Calculated properties

B2 Ba1 O6 Rh1 in R-3
functional: r2SCAN
average vibrational frequency of the barium atoms: 92 1/cm
average vibrational frequency of the rhodium atoms: 263 1/cm
average vibrational frequency of the boron atoms: 856 1/cm
average vibrational frequency of the oxygen atoms: 485 1/cm

Cr1 O8 P2 Sn1 in P21/m
functional: r2SCAN+U
average vibrational frequency of the chromium atoms: 219 1/cm
average vibrational frequency of the tin atoms: 201 1/cm
average vibrational frequency of the phosphorus atoms: 638 1/cm
average vibrational frequency of the oxygen atoms: 517 1/cm

Cd1 Cu2 S2 Se2 Si1 in C2
functional: r2SCAN
average vibrational frequency of the copper atoms: 112 1/cm
average vibrational frequency of the cadmium atoms: 96 1/cm
average vibrational frequency of the silicon atoms: 363 1/cm
average vibrational frequency of the selenium atoms: 161 1/cm
average vibrational frequency of the sulfur atoms: 274 1/cm

Cd2 O1 S1 in Cmc21
functional: r2SCAN
average vibrational frequency of the cadmium atoms: 107 1/cm
average vibrational frequency of the oxygen atoms: 380 1/cm
average vibrational frequency of the sulfur atoms: 218 1/cm

Ag3 Mn1 S4 in I-42m
functional: r2SCAN
average vibrational frequency of the silver atoms: 71 1/cm
average vibrational frequency of the manganese atoms: 232 1/cm
average vibrational frequency of the sulfur atoms: 220 1/cm

lithium barium fluoride in Pm-3m
functional: r2SCAN
average vibrational frequency of the lithium atoms: 399 1/cm
average vibrational frequency of the barium atoms: 104 1/cm
average vibrational frequency of the fluorine atoms: 241 1/cm

O12 Ru2 Y5 in C2/m
functional: r2SCAN
average vibrational frequency of the yttrium atoms: 189 1/cm
average vibrational frequency of the ruthenium atoms: 266 1/cm
average vibrational frequency of the oxygen atoms: 429 1/cm

C12H12Ag2N8Zn in P-421c
functional: r2SCAN+rVV10
average vibrational frequency of the silver atoms: 118 1/cm
average vibrational frequency of the zinc atoms: 200 1/cm
average vibrational frequency of the carbon atoms: 856 1/cm
average vibrational frequency of the nitrogen atoms: 733 1/cm
average vibrational frequency of the hydrogen atoms: 1639 1/cm